First-principles data

crystal; symmetry; method; remark; result
CaBi2; Cmcm; revPBE+D3; -; volume of the conventional unit cell (12 atoms) 350.2 Å³
tetragonal BiRbSr; P4/nmm, No. 129; DFT (r2SCAN); -; "unit cell volume 288.8 Å³; number of formula units Z 2; volume per atom 48.13 Å³"
rocksalt titanium carbide; Fm-3m, No. 225; CHGNet 0.3.0 (machine-learned potential); -; "volume of the unit cell 81.38 Å³; number of formula units Z 4"
tetragonal ordered Sn0.5Ge0.5S2; I-4, No. 82; DFT (LDA); doubtful: it relaxed to a cell whose proportions differ from the given one's by over 8%; cell volume (12 atoms) 285.8 Å³
triclinic Cu2O11Ta4; P-1, No. 2; DFT (r2SCAN); -; "volume of the conventional unit cell 210.8 Å³; number of formula units Z 1; volume per atom 12.40 Å³"
CaTaN2; P63/mmc; DFT (r2SCAN); -; "conventional cell volume 95.76 Å³; number of atoms in the cell 8"
triclinic MoNbS3Se; P1, No. 1; rev-vdW-DF2; -; cell volume (Z = 1) 113.8 Å³
monoclinic ordered Sn0.5Ge0.5Pb2; Cm, No. 8; DFT (r2SCAN); -; "volume of the conventional unit cell 448.0 Å³; number of atoms in the cell 12"
SnSiGe2S4Se4; C2/m; rVV10; -; volume of the unit cell (24 atoms) 543.4 Å³
monoclinic HfO6SnSr2; C2/m, No. 12; optB88-vdW; -; volume of the conventional unit cell (Z = 2) 275.3 Å³
trigonal Ge2SeSnTe2; P3m1, No. 156; DFT (LDA); -; "unit cell volume 152.6 Å³; number of atoms in the cell 6"
monoclinic CF20In5N2O4Ta5; Cm, No. 8; hybrid DFT (HSE06); -; "unit-cell volume 1572 Å³; number of atoms in the cell 74; volume per atom 21.25 Å³"
Ba2Ca2Bi2S; I4/mmm; r2SCAN+rVV10; -; "volume of the unit cell 503.3 Å³; number of formula units Z 2; volume per atom 35.95 Å³"
BaSr5Ti4O14; Cmmm; hybrid DFT (HSE06); -; "volume of the conventional unit cell 625.9 Å³; number of formula units Z 2"
wurtzite gallium antimonide; -; DFT (PBEsol); -; volume of the unit cell (Z = 2) 114.3 Å³
CsCl-type AuMg; -; SevenNet-l3i5 (machine-learned potential); -; "unit cell volume 36.21 Å³; number of atoms in the cell 2"
tetragonal In2Ni; I4/mmm, No. 139; DFT (PBE); -; conventional cell volume (6 atoms) 117.8 Å³
tetragonal zirconia; -; DFT (LDA); -; "unit cell volume 65.06 Å³; number of atoms in the cell 6; volume per atom 10.84 Å³"
CaIrGa3; I4mm; SG4; -; "unit cell volume 189.8 Å³; number of atoms in the cell 10"
tetragonal CoHf8; I4/mmm, No. 139; PET-OMat-S (machine-learned potential); -; "volume of the conventional unit cell 372.5 Å³; number of formula units Z 2; volume per atom 20.70 Å³"
MnW18S35; P3m1; r2SCAN+rVV10; -; unit cell volume (54 atoms) 966.6 Å³
monoclinic Al2As6Ga3In; Cm, No. 8; MACE-MPA-0 (machine-learned potential); -; conventional cell volume (24 atoms) 588.4 Å³
tetragonal SeTa2; P4/nmm, No. 129; r2SCAN+rVV10; -; volume of the unit cell (Z = 2) 113.2 Å³
PbCd2SSe2; Imm2; DFT (PBE); -; unit-cell volume (12 atoms) 382.7 Å³
hexagonal Ge2Pd6Si; P-6, No. 174; DFT (r2SCAN); -; cell volume (Z = 1) 133.6 Å³
tetragonal Cl4I2K2W; I4/mmm, No. 139; PET-OMat-S (machine-learned potential); -; "unit cell volume 611.3 Å³; number of formula units Z 2"
orthorhombic MoPt2W; Pmm2, No. 25; DFT (PBEsol); -; "cell volume 59.86 Å³; number of formula units Z 1; volume per atom 14.97 Å³"
rhombohedral AgC2KN2; R-3m, No. 166; DFT (r2SCAN); -; "volume of the unit cell (hexagonal axes) 416.2 Å³; number of atoms in the cell 18"
Co4NbV3; I4/mmm; DFT (PBEsol); -; unit-cell volume (16 atoms) 190.0 Å³
beta-potassium bismuth sulfide; -; SevenNet-l3i5+D3(BJ) (machine-learned potential); -; "unit cell volume (hexagonal axes, 12 atoms) 319.7 Å³; volume per atom 26.64 Å³"
orthorhombic MnSn4; Fmmm, No. 69; optPBE-vdW; -; "unit cell volume 514.3 Å³; number of atoms in the cell 20"
orthorhombic AlIn4N5; Cmc21, No. 36; DFT (r2SCAN); -; "unit cell volume 574.4 Å³; number of formula units Z 4"